Calculated properties

According to rev-vdW-DF2, Nb2WMoSe8 in Pmm2 has a unit cell volume of 254.1 Å³ and a number of formula units Z of 1.

According to MACE-MPA-0 (machine-learned potential), ZrTe2 in Pa-3 has a unit cell volume (12 atoms) of 367.5 Å³.

According to PBEsol, RuKO3 in R-3 has a unit cell volume (hexagonal axes, Z = 6) of 432.1 Å³ and a volume per atom of 14.40 Å³.

At the MACE-MPA-0 (machine-learned potential) level, MoWGeSi3 in Amm2 shows a unit cell volume of 167.5 Å³ and a number of formula units Z of 2.

At the r2SCAN+U level, BaNp4O12 in C2/m shows a unit cell volume of 606.6 Å³ and a number of formula units Z of 2.

At the HSE06+D3 level, CrPdO2 delafossite shows a unit cell volume (hexagonal axes, Z = 3) of 130.7 Å³ and a volume per atom of 10.89 Å³.

According to PBE, HgCd2S2Se in Imm2 has a unit cell volume (Z = 2) of 331.2 Å³ and a volume per atom of 27.60 Å³.

At the LDA level, Sb6Te5Se in P3m1 shows a unit cell volume of 362.3 Å³ and a number of atoms in the cell of 12.

At the r2SCAN+rVV10 level, Na3AsBr6 in P21/c shows a unit cell volume of 543.8 Å³, a number of atoms in the cell of 20 and a volume per atom of 27.19 Å³.

At the PBEsol level, Cr2MoO9 in P4/mmm shows a unit cell volume (Z = 1) of 147.1 Å³.

According to MACE-MPA-0 (machine-learned potential), Hf3C2 in R-3m has a unit cell volume (hexagonal axes, 15 atoms) of 225.6 Å³ and a volume per atom of 15.04 Å³.

According to r2SCAN, Zn2UGe2 in I4/mmm has a unit cell volume of 185.2 Å³ and a number of formula units Z of 2.

According to r2SCAN+rVV10, SbAsSe4 in C2 has a unit cell volume of 645.4 Å³ and a number of formula units Z of 4.

At the PET-OMat-S (machine-learned potential) level, CdAg2Br2I2 in P1 shows a unit cell volume of 259.6 Å³ and a number of formula units Z of 1.

According to r2SCAN+rVV10, Hf2Si2Te3S4 in P-1 has a unit cell volume of 617.1 Å³ and a number of atoms in the cell of 22.

According to r2SCAN+rVV10, Al2LiPN4 in Pmn21 has a unit cell volume (16 atoms) of 157.4 Å³ and a volume per atom of 9.840 Å³.

At the LDA+SOC level, MgCa2Ba in Fm-3m shows a unit cell volume of 552.5 Å³ and a number of atoms in the cell of 16.

According to r2SCAN+rVV10, Bi2BaO4Cl in Cmmm has a unit cell volume (16 atoms) of 298.7 Å³.

According to SevenNet-l3i5 (machine-learned potential), HfZnO3 in R3c has a unit cell volume (hexagonal axes) of 356.6 Å³, a number of atoms in the cell of 30 and a volume per atom of 11.89 Å³.

At the MACE-MPA-0 (machine-learned potential) level, Ga3AsP2 in Imm2 shows a unit cell volume (12 atoms) of 260.9 Å³ and a volume per atom of 21.74 Å³.

At the r2SCAN+rVV10 level, Rb15GaBF4Br9Cl6 in R3m shows a unit cell volume (hexagonal axes, Z = 3) of 3689 Å³ and a volume per atom of 34.16 Å³.

At the r2SCAN+D3(BJ)-ATM level, TaCu5 in Cmmm shows a unit cell volume (12 atoms) of 151.0 Å³ and a volume per atom of 12.59 Å³.

According to PET-OMAD-S (machine-learned potential), AlCu2Ag in Pm has a unit cell volume of 109.0 Å³ and a number of atoms in the cell of 8.

According to r2SCAN, InAl4N2As3 in I-4m2 has a unit cell volume of 353.7 Å³, a number of atoms in the cell of 20 and a volume per atom of 17.69 Å³.

At the LAK level, AlYO2S in P4mm shows a unit cell volume (5 atoms) of 74.31 Å³.

According to r2SCAN, AlAg2Ca2 in Immm has a unit cell volume of 239.5 Å³ and a number of formula units Z of 2.

According to PET-MAD-S 1.6 (machine-learned potential), AlSn5Li6 in P3m1 has a unit cell volume (Z = 1) of 241.1 Å³.

According to r2SCAN+D3(BJ), ordered HfSe1.25S0.75 in Pm has a unit cell volume (12 atoms) of 294.0 Å³.

At the PBEsol level, tetragonal perovskite TiPbO3 shows a unit cell volume of 63.28 Å³ and a number of formula units Z of 1.

According to r2SCAN, Bi2PtCs2 in Cmcm has a unit cell volume of 839.8 Å³, a number of atoms in the cell of 20 and a volume per atom of 41.99 Å³.

According to PBE, Pd2PtTiSi4 in Pm has a unit cell volume (Z = 1) of 122.3 Å³ and a volume per atom of 15.29 Å³.

At the r2SCAN level, In2CoZr6 in P-62m shows a unit cell volume (Z = 1) of 194.0 Å³ and a volume per atom of 21.56 Å³.